Formula & Space group & Case & Method & Remark & Result \\
\hline
Ca2MnVO7 & Cm & - & r2SCAN+U & - & hydrostatic pressure coefficient of the energy gap 17.0 meV/GPa; calculated volumetric deformation potential of the energy gap -1.31 eV; calculated a_V (lowest direct gap) -1.40 eV; d ln M/d ln V 0.08; bulk modulus of elasticity 77.3 GPa \\
melt-quenched amorphous Si0.89Al0.11O1.945 & - & - & r2SCAN with HSE06's shift & a learned potential made the glass & calculated Tauc-plot optical bandgap 7.444 eV; index of refraction at 633 nm 1.477 \\
Li3MnSiO4(CO3) & P2_1/m & - & HSE & - & max abs(m) in Mn atomic spheres 3.31 Bohr magnetons \\
RbIrSe2 & R-3m & - & GAM & - & lowest zone-center optical phonon frequency (negative if imaginary) 62.89 cm⁻¹ \\
BiSnSbO6 & P312 & V_Sb center & HSE & further charges may be stable & (−/0) thermodynamic transition level above the valence band edge 0.53 eV; (−/0) thermodynamic transition level below the conduction band edge 2.91 eV; (2−/−) thermodynamic transition level above the valence band edge 1.04 eV; (2−/−) thermodynamic transition level below the conduction band edge 2.41 eV; (3−/2−) thermodynamic transition level above the valence band edge 1.23 eV; (3−/2−) thermodynamic transition level below the conduction band edge 2.22 eV \\
Ti2CrNiIr2Al2 & P-4m2 & - & r²SCAN & - & small-sphere absorption in water over the 400–700 nm range 9.6 μm²/μm³; small-sphere absorption in water over the 700–1350 nm range 4.0 μm²/μm³ \\
ScZr3Zn8 & P3m1 & - & r²SCAN & - & magnetic moment on the scandium atom 0.54 Bohr magnetons \\
TlGaNpBr6 & P4_2nm & - & r2SCAN+U & - & V_zz(Tl) 3.30 ×10²¹ V/m²; (V_xx − V_yy)/V_zz at the Tl site 0.48; V_zz(Ga) 2.12 ×10²¹ V/m²; (V_xx − V_yy)/V_zz at the Ga site 0.56; magnitude of e²qQ/h at the Ga site 8.76 MHz; frequency of the uppermost Ga NQR line 4.60 MHz \\
MgCl2 & - & sheet, -0.5% biaxial strain in its plane & r²SCAN & - & hole effective mass m_h* harmonically averaged over directions 0.953 mₑ; total energy per atom referenced to zero strain 0.504 meV/atom; mean in-plane 2D stress (positive = tensile) -0.279 N/m \\
C10H12CuN4O6 & P-1 & - & r2SCAN+rVV10 & - & density of states effective mass for electrons 21 mₑ; 300 K effective density of conduction-band states N_C 2.5e+21 cm^-3; gap to the next-higher conduction band in the same spin channel 2.05 eV; hole DOS effective mass 19 mₑ; effective density of states in the valence band at room temperature 2.1e+21 cm^-3; valence-band separation E_v1 − E_v2 within the VBM spin channel 0.09 eV \\
Zr3NiS & Pnma & - & r²SCAN & - & density of states at the Fermi level 0.74 per eV per atom \\
ordered ZrSe1.5S1.5 & Pm & 600 K & r2SCAN+rVV10 & - & κ_L 3.8 W/mK; lattice contribution to thermal conductivity in the isotopically pure limit 3.8 W/mK; κ_lat (grain size 100 nm) 2.6 W/mK; phonon thermal diffusivity 2.1 mm²/s; C_V/V 1.77 MJ/(m³ K); heat-capacity-weighted anharmonic phonon linewidth as a percentage of frequency 2.7 \\
YPt2Ag & P4/mmm & - & r²SCAN & - & shear modulus G 58.3 GPa; Young's modulus 155 GPa; Poisson's coefficient ν 0.33; crystallographic density D_x 13.6 g/cc; bulk modulus of elasticity 148 GPa; universal elastic anisotropy (A_U) 0.13 \\
Ag2Au4Ga3 & Cmce & - & r²SCAN & - & L* value 88; a* 1; CIE b* 6; chroma (C*_ab) 6 \\
perovskite-type rubidium niobate & Amm2 & - & DFT-LDA & doubtful: it includes the strain energy of another functional's geometry & formation enthalpy -2.85 eV atom⁻¹ \\
BaTaS3 (21-30) & P6_3/mmc & - & r²SCAN & - & surface energy 0.34 J/m² \\
ZrTiPt2Si2 (010) & Pmc2_1 & film 22.3 angstroms in thickness & GGA-PBEsol & - & vacuum work function 3.93 eV \\
Ca2AgNiN2 & Pmmm & - & r²SCAN & - & R(450 nm) 28 %; R(550 nm) 26 %; R(633 nm) 29 %; R(650 nm) 30 % \\
PtTeS & P3m1 & - & HSE & - & calculated VBM–CBM gap 0.00 eV \\
Rb(O2)4F6 & P-1 & - & r2SCAN+rVV10 shifted to the HSE06 gap & - & n (λ = 589 nm, E at 49° to a) 1.56; refractive index for 589 nm light polarised at an angle of 7° to the b-axis 1.78; principal refractive index at 589 nm (axis inclined 40° to c) 1.91 \\
hexagonal YPdAl & P-62m & - & r²SCAN & - & Re ε_r at 633 nm wavelength -2.1; imaginary part of the dielectric function at 633 nm 14 \\
Mg2Pd3Zn4 & C2/m & - & r²SCAN & - & Pd 4d orbital occupancy per atom 9.6; occupied Pd 4d band centre relative to E_F -3.25 eV; Zn 3d orbital occupancy per atom 10; occupied Zn 3d band centre relative to E_F -7.52 eV \\
C17H9Cl2NO3Zn & P-1 & - & HSE & - & calculated VBM–CBM gap 2.23 eV \\
FeNiPt4 & Cmmm & - & r²SCAN & - & compression modulus 243 GPa \\
YBiO3 & R3c & N_O center, in the growth regime where the defect forms most readily & r2SCAN with HSE06 band edges & further charges may be stable & defect formation enthalpy with the Fermi energy at midgap 2.85 eV \\
BiCu2F6 & C2/m & - & HSE & - & max abs(m) in Cu atomic spheres 0.44 Bohr magnetons \\
LaScPt2Ge2 & P-3m1 & - & r²SCAN & - & product of resistivity and electron mean free path along the c direction 19.64 10⁻¹⁶ Ω m² \\
CdGaSbTe & R3m & +1.5% biaxial strain in the (0001) plane & SevenNet-0 (machine-learned potential) & - & lowest zone-center optical phonon frequency (negative if imaginary) 36.94 cm⁻¹ \\
CsRbLi2Te2 & P4mm & on the lattice of CsRbLi2Se2 & GGA-PBEsol & - & total (electronic + ionic) dielectric constant 7.4 \\
Y2ZrN3 & P-3m1 & - & r2SCAN with the coupling to phonons & - & r2SCAN electronic specific heat coefficient γ, including any spin-orbit correction 3.63 mJ/(mol K²) \\
ScInS3 & Cmc2_1 & V_S center, site at 0 0.27 0.27, multiplicity 4, Wyckoff letter a & HSE & further charges may be stable & (0/2+) thermodynamic transition level above the valence band edge 1.36 eV; (0/2+) thermodynamic transition level below the conduction band edge 1.32 eV \\
CrSn3Se6 & R3 & - & HSE & - & calculated VBM–CBM gap 0.00 eV \\